We ran r2SCAN meta-GGA on Zr3YF15 (No. 2) and found that its electron density of states mass is 11 m_e, its effective density of conduction states at 300 K is 8.6e+20 per cm³, its distance to the next conduction band is 0.00 eV, its hole mass is 22 m_e, its hole density of states mass is 12 m_e and its effective density of valence states at 300 K is 1e+21 per cm³.
We ran r2SCAN meta-GGA on LiClO4 (No. 62) and found that its electron density of states mass is 0.87 m_e, its effective density of conduction states at 300 K is 2e+19 per cm³, its distance to the next conduction band is 0.43 eV, its hole mass is 3.5 m_e, its hole density of states mass is 6.1 m_e and its effective density of valence states at 300 K is 3.8e+20 per cm³.
When Cs3Ta2Ni3S8 (C2) is calculated with r²SCAN+rVV10, the electron density of states mass is 5.3 m_e, the effective density of conduction states at 300 K is 3e+20 per cm³, the distance to the next conduction band of its spin is 0.09 eV, the distance to the conduction bottom of the other spin is 1.47 eV, the hole mass is 8.8 m_e and the hole density of states mass is 5.1 m_e.
We ran r2SCAN meta-GGA on AlTl2LiCl6 (No. 225) and found that its electron density of states mass is 0.92 m_e, its effective density of conduction states at 300 K is 2.2e+19 per cm³, its distance to the next conduction band is 0.85 eV, its hole mass is 1.5 m_e, its hole density of states mass is 5.7 m_e and its effective density of valence states at 300 K is 3.5e+20 per cm³.